4H-SiC/a-Hf₂Nd₂O₇ interface
functional: r²SCAN with hybrid band edges
remark: a learned potential made the glass; this method failed a lab check: barrier for electrons; 4f levels left out
CBO (insulator relative to the semiconductor): 0.499 eV

LaPt₅/Ga₂AsSb (001) Schottky contact
functional: r²SCAN with HSE06 band edges
remark: this method failed its lab check
ΦBn: 0.19 eV
ΦBp: 0.22 eV

HfTe₂–GaTe monolayer interface
functional: r²SCAN+rVV10 with HSE06 band edges
remark: this method failed a lab check: a barrier's change between two contacts, against spectra
ΦBn: 1.269 eV
ΦBp: 0.854 eV

Cu/CdSe (0001) Schottky contact
functional: r²SCAN with HSE06 band edges
remark: this method failed a lab check: a barrier's change between two contacts on one III–V crystal; this method failed a lab check: a barrier's change between two nitrides or other such compounds on Si or Ge
ΦBn: -0.0652 eV
ΦBp: 1.48 eV
experiment: Cu on CdSe: Schottky barrier for electrons = 0.33 eV (300 K, n-type)

In/AlP (110) Schottky contact
functional: r²SCAN with HSE06 band edges
remark: this method failed a lab check: a barrier's change between two contacts on one III–V crystal; this method failed a lab check: a barrier's change between two nitrides or other such compounds on Si or Ge
ΦBn: 1.10 eV
ΦBp: 1.15 eV

YGe on AlGaN2(0001)
functional: r²SCAN with HSE06 band edges
remark: this method failed its lab check
ΦBn: 1.58 eV
ΦBp: 2.60 eV

VSi2 on Si(111)
functional: r²SCAN with HSE06 band edges
ΦBn: 0.552 eV
ΦBp: 0.567 eV
experiment: VSi2 on Si: Schottky barrier for electrons = 0.63 eV ((100) face, n-type Si, polycrystalline silicide)

NdPt₂ (111) (Fd3̄m)/Sc₂Si₂O₇ (110) (C2/m) contact
functional: r²SCAN+rVV10 with HSE06 band edges
remark: this method failed a lab check: a barrier's change between two metals on one substrate; 4f levels left out
ΦBn: 1.87 eV
ΦBp: 4.52 eV